r2SCAN+rVV10 predicts that trigonal V3Ba2Rb2F12 (P-3) has a total magnetization of 0.00 μB per formula unit.

r2SCAN meta-GGA gives monoclinic Ga5Au3Na (C2) a total magnetic moment of 0.00 μB/formula unit.

r2SCAN+U+rVV10 gives tetragonal AuMnCs2Br6 (I4/mmm) a total magnetic moment per formula unit of 4.0 μB.

DFT (PBE) predicts that rhombohedral FeCr3Si4 (R3) (remark: another spin order may be lower) has a total magnetic moment per formula unit of 2.78 μB.

r2SCAN meta-GGA predicts that tetragonal AlCuGe2As4 (I-42m) has a net magnetic moment of 0.00 μB per formula unit.

r2SCAN+U gives tetragonal NiBa3O4 (P4/mbm) a total magnetic moment of 0.00 μB/formula unit.

r2SCAN+rVV10 gives tetragonal PtLa2Sb2 (I-42d) a magnetic moment per formula unit of 0.00 μB.

PW91 predicts that rhombohedral VLiTe2 (R-3m) (remark: another spin order may be lower) has a total spin moment of 2.04 μB per formula unit.

r2SCAN meta-GGA predicts that hexagonal Hf4ZnCdN3 (P6_3mc) has a magnetic moment of 0.00 μB/formula unit.

r2SCAN+rVV10 predicts that TeF4 (I41/amd) has a total spin moment of 0.00 μB/formula unit.

PBEsol+U gives tetragonal LiGdMg2 (I4/mmm) a magnetic moment per formula unit of 0.00 μB.

r2SCAN meta-GGA predicts that La6Nd4Ir23 (P-3m1) (remark: 4f moments left out) has a total magnetic moment of 0.00 μB/formula unit.